Crystal  Symmetry  System  Functional  Remark  Result  observed
CuUF6  P-1  -  r2SCAN+U  -  m_e* (8° from [100]) 0.74 m₀; conduction-band effective mass at 8° from [111] 3.7 m₀  -
trigonal CaMg₂AsP  P3m1  -  r²SCAN  -  elastic shear modulus 43.0 GPa; modulus of elasticity 103 GPa; Poisson coefficient 0.20; D_calc 2.88 g/cm^3; bulk modulus 57.7 GPa; A_U 0.05  -
Cd5PbS6  C2/m  -  HSE06  -  calculated VBM–CBM gap 1.23 eV  -
triclinic Ca₃Fe₃N₅  P-1  Fe 2p3/2  HSE06  -  electron binding energy with the valence band edge E_v taken as zero 706.53 eV  -
tetragonal Y₃ZnGa₁₂  P4/mmm  -  r²SCAN  -  absorption cross section per particle volume (C_abs/V) for a small sphere immersed in water, 400 to 700 nm 7.7 μm²/μm³; absorption cross section per particle volume (C_abs/V) for a small sphere immersed in water, 700 to 1350 nm 2.1 μm²/μm³  -
orthorhombic strontium cerate  -  -  PBEsol  -  D_calc 5.86 g/cm^3; decomposition energy ΔE_d (compound minus competing phases) 28 meV atom⁻¹  density 5.854 g/cm³ (perovskite, from unit-cell volume)
Ga2SiTe  I-42d  -  r²SCAN  -  D_calc 4.749 g/cm^3; mean distance to the closest neighbouring atom 2.485 Å; a-axis length 5.908 Å; lattice parameter c 11.83 Å; Si–neighbour distance averaged over the 4 closest atoms 2.400 Å  -
glassy Si₀.₅₈C₀.₀₈N₀.₂₉H₀.₀₅ (mass density 2.353 g cm⁻³)  -  -  r2SCAN+rVV10  a learned potential made the glass  c_v (harmonic, 500 K) 0.953 J g⁻¹ K⁻¹; c_v (harmonic, 600 K) 1.01 J g⁻¹ K⁻¹  -
triclinic BaAg₂SnSeS₃  P1  Al_Sn center  r2SCAN+rVV10 with HSE06 band edges  -  (0/−) thermodynamic transition level above the valence band edge 0.04 eV; (0/−) thermodynamic transition level below the conduction band edge 1.17 eV  -
monoclinic Mg₂GaGe  P2₁/m  -  r²SCAN  -  Ga 4s PDOS at E_F (states/eV/Ga atom) 0.046; Ga 4p PDOS at E_F (states/eV/Ga atom) 0.30; Ge 4s PDOS at E_F (states/eV/Ge atom) 0.028; Ge 4p PDOS at E_F (states/eV/Ge atom) 0.25  -
orthorhombic Na₃CmO₄  Fmmm  -  r²SCAN  -  M_tot 5 μB per formula unit; volume magnetization μ_0M 0.56 T; spin polarization of the density of states at the Fermi level 100 %  -
4H-SiC (000-1) covered by Ru₂B₃  -  -  r2SCAN with HSE06 band edges  this method failed its lab check  Schottky barrier Φ_n 1.09 eV; Schottky barrier Φ_p 2.05 eV  -
hexagonal Ta₃Sb₄  P6₃/m  -  r2SCAN+rVV10  -  ΔE_f 0.02 eV/atom  -
Zr3RhIr2In3  P-62m  (10-11) surface  r²SCAN  -  surface energy γ 1.64 J/m^2  -
SrIr4Bi12  Im-3  -  r2SCAN+rVV10  -  Ir 5d electron count per atom (filled states) 8.1; occupied Ir 5d band centre relative to E_F -3.09 eV; Bi 6s electron count per atom (filled states) 1.8; occupied Bi 6s band centre relative to E_F -11.46 eV; Bi 6p electron count per atom (filled states) 3.2; occupied Bi 6p band centre relative to E_F -3.41 eV  -
largely disordered Ca₃Mo/a-ZrO₂ stack  -  -  r²SCAN  a learned potential made the glass  work function of the metal surface exposed by separating the interface 2.926 eV; unrelaxed W_sep 4.089 J/m^2  -